Task: estimate the HSE06 result for rutile ZnF2 (at a pressure of 16 GPa).
Answer: calculated band gap 6.24 eV
As measured, ZnF2 (P42/mnm) at ambient pressure has a band gap of 7.0 eV.

Q: What does r²SCAN give for Zn6SeTe5 (No. 8)?
A: The calculated band gap is 1.68 eV.

Task: estimate the HSE06@PBE result for B4 MgS.
Answer: calculated band gap 4.48 eV

Q: What does PBE0@PBE give for corundum-type Ga2O3?
A: The calculated band gap is 5.13 eV.
Experimentally, Ga2O3 (R-3c) has a band gap of 5.1 eV (α, corundum).